Computed values

WNbMo2 [Fm-3m] by r²SCAN => volume of the conventional unit cell (Z = 4) 258.9 Å³
Cu$_2$BeGeTeSe$_3$ [P1] by PET-OMat-S (machine-learned potential) => volume of the conventional unit cell (8 atoms) 176.7 Å³
CuLi$_2$Ge [F$\bar{4}$3m] by r²SCAN => volume of the conventional unit cell 206.4 Å³, number of formula units Z 4
LuO(OH) [Pnma] by r2SCAN+D4 => volume of the conventional unit cell 161.4 Å³, number of atoms in the cell 16
HfNi6Zn [P-6m2] by PBEsol => volume of the conventional unit cell (Z = 1) 94.02 Å³
Al$_2$In$_4$NAs$_5$ [P3m1] by PBEsol => volume of the conventional unit cell 288.9 Å³, number of atoms in the cell 12, volume per atom 24.07 Å³
Ag$_4$Sr$_2$TeS$_3$ [Amm2] by HSE06 => volume of the conventional unit cell 464.3 Å³, number of formula units Z 2, volume per atom 23.22 Å³
Ce$_2$Si$_7$ [Cmmm] by r²SCAN => volume of the conventional unit cell 310.8 Å³, number of atoms in the cell 18, volume per atom 17.27 Å³
Zn$_2$Hg$_3$SeTe$_4$ [Cm] by r²SCAN => volume of the conventional unit cell 625.7 Å³, number of formula units Z 2
C4H3BF2LiNO4 [Pnma, no. 62] by r2SCAN+rVV10 => volume of the conventional unit cell (Z = 4) 698.9 Å³
NiCoK$_2$F$_6$ [P4/mmm] by MACE-MPA-0 (machine-learned potential) => volume of the conventional unit cell 138.9 Å³, number of atoms in the cell 10
CuMnO$_5$P [C2/c] by r²SCAN => volume of the conventional unit cell 352.6 Å³, number of atoms in the cell 32, volume per atom 11.02 Å³
Hg$_3$P$_2$Cl$_2$ [C2/m] by r2SCAN+rVV10 => volume of the conventional unit cell (14 atoms) 409.4 Å³
In3GaS4Te2 [Cm] by PBEsol => volume of the conventional unit cell 568.5 Å³, number of formula units Z 2
tetrarooseveltite (bismuth arsenate) by PBEsol => volume of the conventional unit cell (Z = 4) 303.8 Å³
RbHg2ScTe4 [I222] by LDA => volume of the conventional unit cell (16 atoms) 558.1 Å³, volume per atom 34.88 Å³
MoVGe$_4$ [P2$_1$/m] by PBE => volume of the conventional unit cell 192.4 Å³, number of atoms in the cell 12, volume per atom 16.03 Å³
NiCrP [Pnma] by r²SCAN => volume of the conventional unit cell 142.1 Å³, number of atoms in the cell 12
Lu$_5$CsSe$_8$ [Immm] by r2SCAN+rVV10 => volume of the conventional unit cell 791.6 Å³, number of atoms in the cell 28
PbSr [Cmcm] by PET-MAD-S 1.6 (machine-learned potential) => volume of the conventional unit cell 294.2 Å³, number of formula units Z 4
Pd$_2$F$_5$ [C2/c] by PBEsol => volume of the conventional unit cell 371.8 Å³, number of formula units Z 4
Sb$_2$S$_3$ (antimony trisulfide) [C2/m] by SevenNet-0+D3(BJ) (machine-learned potential) => volume of the conventional unit cell (Z = 4) 461.7 Å³
NbSnF$_6$ [C2/m] by r2SCAN+rVV10 => volume of the conventional unit cell (Z = 4) 409.9 Å³
BaAs3 [P21/c] by r2SCAN+rVV10 => volume of the conventional unit cell 456.0 Å³, number of atoms in the cell 16